1. monoclinic rubidium gallium chromium oxide RbGaCr2O8 (C2/m): r2SCAN Cr rms displacement from equilibrium along a, ⟨u_a²⟩^(1/2), at 298 K 0.098 Å, Cr rms displacement from equilibrium along b, ⟨u_b²⟩^(1/2), at 298 K 0.082 Å, Cr c-axis RMS displacement at 298 K 0.099 Å, O rms displacement from equilibrium along a, ⟨u_a²⟩^(1/2), at 298 K 0.132 Å, O rms displacement from equilibrium along b, ⟨u_b²⟩^(1/2), at 298 K 0.122 Å, O c-axis RMS displacement at 298 K 0.131 Å
2. Li(O2)4 (R-3m): r2SCAN Li c-axis RMS displacement at 298 K 0.138 Å, rms vibrational amplitude of lithium in a direction perpendicular to c at 298 K 0.185 Å, O c-axis RMS displacement at 298 K 0.145 Å, rms vibrational amplitude of oxygen in a direction perpendicular to c at 298 K 0.195 Å
3. monoclinic lanthanum scandium vanadium oxide La2ScVO6 (P2_1/c): r2SCAN+U V rms displacement from equilibrium along a, ⟨u_a²⟩^(1/2), at 298 K 0.057 Å, V rms displacement from equilibrium along b, ⟨u_b²⟩^(1/2), at 298 K 0.058 Å, V c-axis RMS displacement at 298 K 0.056 Å, O rms displacement from equilibrium along a, ⟨u_a²⟩^(1/2), at 298 K 0.080 Å, O rms displacement from equilibrium along b, ⟨u_b²⟩^(1/2), at 298 K 0.084 Å, O c-axis RMS displacement at 298 K 0.082 Å
4. monoclinic strontium calcium tin telluride SrCaSn2Te4 (P2/m): r2SCAN+rVV10 Sn rms displacement from equilibrium along a, ⟨u_a²⟩^(1/2), at 298 K 0.139 Å, Sn rms displacement from equilibrium along b, ⟨u_b²⟩^(1/2), at 298 K 0.135 Å, Sn c-axis RMS displacement at 298 K 0.136 Å, Te rms displacement from equilibrium along a, ⟨u_a²⟩^(1/2), at 298 K 0.112 Å, Te rms displacement from equilibrium along b, ⟨u_b²⟩^(1/2), at 298 K 0.106 Å, Te c-axis RMS displacement at 298 K 0.109 Å
5. perovskite gadolinium chromite: r2SCAN+U Gd rms displacement from equilibrium along a, ⟨u_a²⟩^(1/2), at 298 K 0.062 Å, Gd rms displacement from equilibrium along b, ⟨u_b²⟩^(1/2), at 298 K 0.064 Å, Gd c-axis RMS displacement at 298 K 0.065 Å, Cr rms displacement from equilibrium along a, ⟨u_a²⟩^(1/2), at 298 K 0.053 Å, Cr rms displacement from equilibrium along b, ⟨u_b²⟩^(1/2), at 298 K 0.052 Å, Cr c-axis RMS displacement at 298 K 0.053 Å
6. orthorhombic calcium magnesium arsenide Ca2MgAs2 (Cmc2_1): r2SCAN+rVV10 As rms displacement from equilibrium along a, ⟨u_a²⟩^(1/2), at 298 K 0.082 Å, As rms displacement from equilibrium along b, ⟨u_b²⟩^(1/2), at 298 K 0.094 Å, As c-axis RMS displacement at 298 K 0.108 Å
7. triclinic CaO5Si2: r2SCAN O rms displacement from equilibrium along a, ⟨u_a²⟩^(1/2), at 298 K 0.076 Å, O rms displacement from equilibrium along b, ⟨u_b²⟩^(1/2), at 298 K 0.068 Å, O c-axis RMS displacement at 298 K 0.072 Å
8. Al4CON2 (I-42m): r2SCAN N c-axis RMS displacement at 298 K 0.061 Å, rms vibrational amplitude of nitrogen in a direction perpendicular to c at 298 K 0.061 Å
9. orthorhombic NdPS (Pnma): r2SCAN S rms displacement from equilibrium along a, ⟨u_a²⟩^(1/2), at 298 K 0.078 Å, S rms displacement from equilibrium along b, ⟨u_b²⟩^(1/2), at 298 K 0.074 Å, S c-axis RMS displacement at 298 K 0.084 Å
10. trigonal Ge2O6Zr (P-31m): r2SCAN Zr c-axis RMS displacement at 298 K 0.051 Å, rms vibrational amplitude of zirconium in a direction perpendicular to c at 298 K 0.060 Å, Ge c-axis RMS displacement at 298 K 0.060 Å, rms vibrational amplitude of germanium in a direction perpendicular to c at 298 K 0.050 Å, O c-axis RMS displacement at 298 K 0.067 Å, rms vibrational amplitude of oxygen in a direction perpendicular to c at 298 K 0.064 Å
11. calcite-type magnesium carbonate: r2SCAN Mg c-axis RMS displacement at 298 K 0.077 Å, rms vibrational amplitude of magnesium in a direction perpendicular to c at 298 K 0.072 Å, C c-axis RMS displacement at 298 K 0.072 Å, rms vibrational amplitude of carbon in a direction perpendicular to c at 298 K 0.065 Å, O c-axis RMS displacement at 298 K 0.090 Å, rms vibrational amplitude of oxygen in a direction perpendicular to c at 298 K 0.072 Å
12. monoclinic calcium manganese tantalum oxide Ca2MnTaO6 (P2_1/m): r2SCAN+U Ta rms displacement from equilibrium along a, ⟨u_a²⟩^(1/2), at 298 K 0.057 Å, Ta rms displacement from equilibrium along b, ⟨u_b²⟩^(1/2), at 298 K 0.053 Å, Ta c-axis RMS displacement at 298 K 0.056 Å, O rms displacement from equilibrium along a, ⟨u_a²⟩^(1/2), at 298 K 0.080 Å, O rms displacement from equilibrium along b, ⟨u_b²⟩^(1/2), at 298 K 0.081 Å, O c-axis RMS displacement at 298 K 0.082 Å
13. K4UO2(PO4)2 (P42/nmc): r2SCAN K c-axis RMS displacement at 298 K 0.131 Å, rms vibrational amplitude of potassium in a direction perpendicular to c at 298 K 0.151 Å, U c-axis RMS displacement at 298 K 0.078 Å, rms vibrational amplitude of uranium in a direction perpendicular to c at 298 K 0.070 Å, P c-axis RMS displacement at 298 K 0.097 Å, rms vibrational amplitude of phosphorus in a direction perpendicular to c at 298 K 0.094 Å
14. rhombohedral Bi4S3Te3 (R3m): r2SCAN+rVV10 Bi c-axis RMS displacement at 298 K 0.131 Å, rms vibrational amplitude of bismuth in a direction perpendicular to c at 298 K 0.109 Å, Te c-axis RMS displacement at 298 K 0.121 Å, rms vibrational amplitude of tellurium in a direction perpendicular to c at 298 K 0.103 Å, S c-axis RMS displacement at 298 K 0.118 Å, rms vibrational amplitude of sulfur in a direction perpendicular to c at 298 K 0.109 Å
15. rhombohedral B2MgO6Pt (R-3): r2SCAN O c-axis RMS displacement at 298 K 0.080 Å, rms vibrational amplitude of oxygen in a direction perpendicular to c at 298 K 0.063 Å
16. triclinic C4H12O14P2Zn (P-1): r2SCAN+rVV10 Zn rms displacement from equilibrium along a, ⟨u_a²⟩^(1/2), at 298 K 0.103 Å, Zn rms displacement from equilibrium along b, ⟨u_b²⟩^(1/2), at 298 K 0.098 Å, Zn c-axis RMS displacement at 298 K 0.120 Å, H rms displacement from equilibrium along a, ⟨u_a²⟩^(1/2), at 298 K 0.186 Å, H rms displacement from equilibrium along b, ⟨u_b²⟩^(1/2), at 298 K 0.188 Å, H c-axis RMS displacement at 298 K 0.192 Å
17. orthorhombic cobalt phosphosulfide (Pbca): r2SCAN Co rms displacement from equilibrium along a, ⟨u_a²⟩^(1/2), at 298 K 0.051 Å, Co rms displacement from equilibrium along b, ⟨u_b²⟩^(1/2), at 298 K 0.052 Å, Co c-axis RMS displacement at 298 K 0.052 Å, P rms displacement from equilibrium along a, ⟨u_a²⟩^(1/2), at 298 K 0.056 Å, P rms displacement from equilibrium along b, ⟨u_b²⟩^(1/2), at 298 K 0.058 Å, P c-axis RMS displacement at 298 K 0.056 Å
18. orthorhombic Ba2CaOSb2Sr (Immm): r2SCAN+rVV10 O rms displacement from equilibrium along a, ⟨u_a²⟩^(1/2), at 298 K 0.107 Å, O rms displacement from equilibrium along b, ⟨u_b²⟩^(1/2), at 298 K 0.084 Å, O c-axis RMS displacement at 298 K 0.145 Å
19. Mn7Pd9 (I4/mmm): r2SCAN Mn c-axis RMS displacement at 298 K 0.076 Å, rms vibrational amplitude of manganese in a direction perpendicular to c at 298 K 0.079 Å, Pd c-axis RMS displacement at 298 K 0.078 Å, rms vibrational amplitude of palladium in a direction perpendicular to c at 298 K 0.072 Å
20. orthorhombic lithium iron phosphate (Cmcm): r2SCAN+U Li rms displacement from equilibrium along a, ⟨u_a²⟩^(1/2), at 298 K 0.157 Å, Li rms displacement from equilibrium along b, ⟨u_b²⟩^(1/2), at 298 K 0.104 Å, Li c-axis RMS displacement at 298 K 0.102 Å, Fe rms displacement from equilibrium along a, ⟨u_a²⟩^(1/2), at 298 K 0.081 Å, Fe rms displacement from equilibrium along b, ⟨u_b²⟩^(1/2), at 298 K 0.071 Å, Fe c-axis RMS displacement at 298 K 0.075 Å
21. orthorhombic yttrium ruthenium oxide YRuO3 (Pnma): r2SCAN O rms displacement from equilibrium along a, ⟨u_a²⟩^(1/2), at 298 K 0.073 Å, O rms displacement from equilibrium along b, ⟨u_b²⟩^(1/2), at 298 K 0.079 Å, O c-axis RMS displacement at 298 K 0.075 Å
22. euclase (AlBeHO5Si): r2SCAN H rms displacement from equilibrium along a, ⟨u_a²⟩^(1/2), at 298 K 0.148 Å, H rms displacement from equilibrium along b, ⟨u_b²⟩^(1/2), at 298 K 0.152 Å, H c-axis RMS displacement at 298 K 0.180 Å, Si rms displacement from equilibrium along a, ⟨u_a²⟩^(1/2), at 298 K 0.053 Å, Si rms displacement from equilibrium along b, ⟨u_b²⟩^(1/2), at 298 K 0.053 Å, Si c-axis RMS displacement at 298 K 0.052 Å
23. monoclinic SbSe3Sn (P2_1/m): r2SCAN+rVV10 Sn rms displacement from equilibrium along a, ⟨u_a²⟩^(1/2), at 298 K 0.117 Å, Sn c-axis RMS displacement at 298 K 0.138 Å, Sb rms displacement from equilibrium along a, ⟨u_a²⟩^(1/2), at 298 K 0.114 Å, Sb c-axis RMS displacement at 298 K 0.136 Å
24. monoclinic manganese gallium aluminum sulfide MnGa2AlS6 (C2/c): r2SCAN Mn rms displacement from equilibrium along a, ⟨u_a²⟩^(1/2), at 298 K 0.095 Å, Mn rms displacement from equilibrium along b, ⟨u_b²⟩^(1/2), at 298 K 0.079 Å, Mn c-axis RMS displacement at 298 K 0.093 Å, Ga rms displacement from equilibrium along a, ⟨u_a²⟩^(1/2), at 298 K 0.090 Å, Ga rms displacement from equilibrium along b, ⟨u_b²⟩^(1/2), at 298 K 0.088 Å, Ga c-axis RMS displacement at 298 K 0.085 Å
25. CsHoZnSe3 (Cmcm): r2SCAN+rVV10 Zn rms displacement from equilibrium along a, ⟨u_a²⟩^(1/2), at 298 K 0.112 Å, Zn rms displacement from equilibrium along b, ⟨u_b²⟩^(1/2), at 298 K 0.130 Å, Zn c-axis RMS displacement at 298 K 0.100 Å, Se rms displacement from equilibrium along a, ⟨u_a²⟩^(1/2), at 298 K 0.098 Å, Se rms displacement from equilibrium along b, ⟨u_b²⟩^(1/2), at 298 K 0.109 Å, Se c-axis RMS displacement at 298 K 0.099 Å
26. orthorhombic strontium rhodium boride SrRh2B2 (Fddd): r2SCAN Sr rms displacement from equilibrium along a, ⟨u_a²⟩^(1/2), at 298 K 0.082 Å, Sr rms displacement from equilibrium along b, ⟨u_b²⟩^(1/2), at 298 K 0.077 Å, Sr c-axis RMS displacement at 298 K 0.093 Å, Rh rms displacement from equilibrium along a, ⟨u_a²⟩^(1/2), at 298 K 0.066 Å, Rh rms displacement from equilibrium along b, ⟨u_b²⟩^(1/2), at 298 K 0.061 Å, Rh c-axis RMS displacement at 298 K 0.063 Å
27. tetragonal calcium rhodium germanide CaRh2Ge2 (I4/mmm): r2SCAN Ca c-axis RMS displacement at 298 K 0.096 Å, rms vibrational amplitude of calcium in a direction perpendicular to c at 298 K 0.091 Å, Rh c-axis RMS displacement at 298 K 0.078 Å, rms vibrational amplitude of rhodium in a direction perpendicular to c at 298 K 0.064 Å, Ge c-axis RMS displacement at 298 K 0.076 Å, rms vibrational amplitude of germanium in a direction perpendicular to c at 298 K 0.072 Å
28. K2Pb(OH)6 (R-3): r2SCAN H c-axis RMS displacement at 298 K 0.168 Å, rms vibrational amplitude of hydrogen in a direction perpendicular to c at 298 K 0.168 Å
29. triclinic Ge8SSe7 (P-1): r2SCAN+rVV10 Ge rms displacement from equilibrium along a, ⟨u_a²⟩^(1/2), at 298 K 0.116 Å, Ge rms displacement from equilibrium along b, ⟨u_b²⟩^(1/2), at 298 K 0.116 Å, Ge c-axis RMS displacement at 298 K 0.126 Å, Se rms displacement from equilibrium along a, ⟨u_a²⟩^(1/2), at 298 K 0.107 Å, Se rms displacement from equilibrium along b, ⟨u_b²⟩^(1/2), at 298 K 0.107 Å, Se c-axis RMS displacement at 298 K 0.119 Å
30. KCuS (Pnma): r2SCAN+rVV10 S rms displacement from equilibrium along a, ⟨u_a²⟩^(1/2), at 298 K 0.195 Å, S rms displacement from equilibrium along b, ⟨u_b²⟩^(1/2), at 298 K 0.160 Å, S c-axis RMS displacement at 298 K 0.180 Å
31. KYCu2O4 (P4/mmm): r2SCAN O c-axis RMS displacement at 298 K 0.103 Å, rms vibrational amplitude of oxygen in a direction perpendicular to c at 298 K 0.073 Å
32. La3AsO3 (C2/m): r2SCAN La rms displacement from equilibrium along a, ⟨u_a²⟩^(1/2), at 298 K 0.089 Å, La rms displacement from equilibrium along b, ⟨u_b²⟩^(1/2), at 298 K 0.080 Å, La c-axis RMS displacement at 298 K 0.087 Å, As rms displacement from equilibrium along a, ⟨u_a²⟩^(1/2), at 298 K 0.104 Å, As rms displacement from equilibrium along b, ⟨u_b²⟩^(1/2), at 298 K 0.094 Å, As c-axis RMS displacement at 298 K 0.095 Å